Q: What does DFT-PBEsol give for chalcopyrite ZnSnAs2 (I-42d)?
A: The cell volume V (16 atoms) is 400.3 Å³.

Task: estimate the DFT-PBEsol result for Sr2MnNbO6 (I4/m).
Answer: unit cell volume 244.7 Å³ and number of formula units Z 2

Q: What does DFT-r2SCAN give for rock-salt scandium monoantimonide (Fm-3m, #225)?
A: The unit-cell volume is 203.6 Å³ and the number of atoms in the cell is 8.

Q: What does DFT-r2SCAN give for rhombohedral SnGe3S2Se2 (R3m, #160) (remark: doubtful: it relaxed to a cell whose proportions differ from the given one's by over 8%)?
A: The unit cell volume (hexagonal axes) is 569.7 Å³ and the number of atoms in the cell is 24.

Q: What does DFT-r2SCAN give for orthorhombic TaCu2AgTe2S2 (Cmm2, #35)?
A: The unit-cell volume (16 atoms) is 412.3 Å³.

Q: What does PBE+D3 give for half-Heusler LiCdP (F-43m)?
A: The conventional cell volume is 217.8 Å³ and the number of formula units Z is 4.

Q: What does DFT-r2SCAN give for monoclinic Sc4SbTe3S (Cm, #8)?
A: The volume of the unit cell (18 atoms) is 470.4 Å³.

Task: estimate the GAM result for monoclinic ZnCu2SiO4 (C2/m, #12).
Answer: volume of the unit cell (16 atoms) 177.3 Å³

Q: What does GFN1-xTB (tight binding) give for monoclinic InAl5As6 (Cm, #8)?
A: The conventional cell volume (Z = 2) is 534.3 Å³ and the volume per atom is 22.26 Å³.

Q: What does DFT-r2SCAN give for PtCo3GeSi3 (Pm)?
A: The volume of the conventional unit cell (8 atoms) is 101.5 Å³.

Q: What does r2SCAN+rVV10 give for tetragonal Bi2La4Te (I4/mmm, #139)?
A: The conventional cell volume (28 atoms) is 968.0 Å³.

Q: What does PET-MAD-S 1.6 (machine-learned potential) give for α-ThSi2-type lanthanum disilicide (I41/amd, #141)?
A: The unit-cell volume (Z = 4) is 258.2 Å³.

Q: What does r2SCAN+rVV10 give for monoclinic MgSiTeO5 (C2/c, #15)?
A: The cell volume V is 412.5 Å³ and the number of formula units Z is 4.

Q: What does DFT-r2SCAN give for tetragonal PdCoTi2 (P4/mmm, #123)?
A: The cell volume is 58.28 Å³, the number of formula units Z is 1 and the volume per atom is 14.57 Å³.

Q: What does PET-OMat-S (machine-learned potential) give for trigonal Ni2Fe7 (P-3m1, #164)?
A: The conventional cell volume (9 atoms) is 103.6 Å³.

Q: What does DFT-PBEsol give for rhombohedral Zn5Cd2S5Te2 (R3m, #160)?
A: The unit cell volume (hexagonal axes, 42 atoms) is 972.7 Å³.

Task: estimate the optB88-vdW result for monoclinic Zn2SrCs2S4 (C2/m, #12).
Answer: unit-cell volume (18 atoms) 507.6 Å³

Q: What does DFT-r2SCAN give for tetragonal SnRu4Y5 (P4/mmm, #123)?
A: The cell volume V is 209.5 Å³ and the number of atoms in the cell is 10.

Q: What does DFT-r2SCAN give for tetragonal Sn3Mg5 (P4/nmm, #129)?
A: The unit cell volume (16 atoms) is 404.5 Å³.

Q: What does vdW-DF3-opt2 give for tetragonal TiS2 (titanium(IV) sulfide) (P42/mnm, #136)?
A: The cell volume (6 atoms) is 115.8 Å³.

Task: estimate the DFT-r2SCAN result for rhombohedral Ni3Pt2 (R-3m, #166).
Answer: unit-cell volume (hexagonal axes) 193.0 Å³ and number of formula units Z 3

Task: estimate the PBE+U result for rhombohedral Ni3K2CsF9 (R-3m, #166).
Answer: unit cell volume (hexagonal axes) 696.6 Å³ and number of atoms in the cell 45

Task: estimate the r2SCAN+rVV10 result for YInTe2 (P2/m).
Answer: unit cell volume (8 atoms) 275.1 Å³

Task: estimate the MS0 result for Ti3Nb3Pb2 (R32).
Answer: cell volume V (hexagonal axes) 447.8 Å³ and number of atoms in the cell 24